Calculated properties

CaZrF₆ (calcium hexafluorozirconate) (R-3) by DFT (r2SCAN) -> conventional cell volume (hexagonal axes) 465.7 Å³, number of atoms in the cell 24
Ca₂RuBiO₆ (calcium ruthenium bismuth oxide) (C2/m) by DFT-PBEsol -> conventional cell volume 266.3 Å³, number of atoms in the cell 20, volume per atom 13.31 Å³
Al6SbAs4P (Cm) by GFN1-xTB (tight binding) -> conventional cell volume (Z = 2) 529.8 Å³
Si2GeSn (Cm) by DFT-PBEsol -> conventional cell volume 569.6 Å³, number of formula units Z 6, volume per atom 23.73 Å³
Al1 Ba1 F1 Ge1 (P4/nmm) by PET-MAD-S 1.6 (machine-learned potential) -> conventional cell volume (Z = 2) 176.2 Å³, volume per atom 22.02 Å³
Ca₂TiZrO₆ (calcium titanium zirconium oxide) (P4/mmm) by PET-OMAD-S+D3(BJ) (machine-learned potential) -> conventional cell volume (10 atoms) 123.0 Å³, volume per atom 12.30 Å³
Ti4GaSn (P-6m2) by PET-MAD-S 1.6 (machine-learned potential) -> conventional cell volume (6 atoms) 102.9 Å³, volume per atom 17.15 Å³
Mg₃Hf₄ZrN₈ (magnesium hafnium zirconium nitride) (P-4m2) by revTPSS -> conventional cell volume 180.6 Å³, number of atoms in the cell 16, volume per atom 11.29 Å³
Cu2 Lu2 Pb1 S6 Sr1 (Amm2) by r²SCAN+rVV10 -> conventional cell volume 495.8 Å³, number of atoms in the cell 24
Cu3 Li1 S1 Se1 (P3m1) by MS0 -> conventional cell volume 123.2 Å³, number of atoms in the cell 6
Cr1 Ho1 O6 Te1 (P-31c) by PBE+U -> conventional cell volume 226.6 Å³, number of atoms in the cell 18
tetragonal SrZrO3 (I4/mcm) by DFT-PBE -> conventional cell volume 284.9 Å³, number of atoms in the cell 20, volume per atom 14.24 Å³
LaB₆ (lanthanum hexaboride) (Pm-3m) by SevenNet-l3i5 (machine-learned potential) -> conventional cell volume 71.76 Å³, number of atoms in the cell 7
Pb2CaNAs (P4/mmm) by PET-OMat-S (machine-learned potential) -> conventional cell volume (Z = 1) 121.1 Å³, volume per atom 24.21 Å³
B1 F1 O3 Zr1 (Pmma) by hybrid DFT (HSE06) -> conventional cell volume 163.2 Å³, number of formula units Z 2, volume per atom 13.60 Å³
Tl₄Zn₃F₁₀ (thallium zinc fluoride) (I4/mmm) by r²SCAN+rVV10 -> conventional cell volume (Z = 2) 504.6 Å³
Ca-Mg-Zn-Cd compound CaMgZn₂Cd (I-4m2) by HSE03 -> conventional cell volume (10 atoms) 226.5 Å³
C1 La1 Si2 Ti2 (P4/mmm) by DFT (r2SCAN) -> conventional cell volume 101.9 Å³, number of atoms in the cell 6
Au-Cu-Sn compound AuCu₂Sn (Cmcm) by DFT-PBEsol -> conventional cell volume 247.6 Å³, number of formula units Z 4, volume per atom 15.47 Å³
Hf₉Zr₁₂N₂₂ (hafnium zirconium nitride) (P-3m1) by DFT (r2SCAN) -> conventional cell volume (Z = 1) 520.3 Å³
Al6 As2 P1 Sb3 (Cm) by MACE-MPA-0 (machine-learned potential) -> conventional cell volume 618.9 Å³, number of atoms in the cell 24
Mn₅Sb₄ (manganese antimonide) (P-6m2) by DFT (r2SCAN) -> conventional cell volume (9 atoms) 186.1 Å³
NpP (neptunium monophosphide) (Fm-3m) by r²SCAN+rVV10 -> conventional cell volume (8 atoms) 188.0 Å³, volume per atom 23.50 Å³
Ag₂ZnCl₄ (silver zinc chloride) (Ama2) by SevenNet-0 (machine-learned potential) -> conventional cell volume (28 atoms) 833.3 Å³, volume per atom 29.76 Å³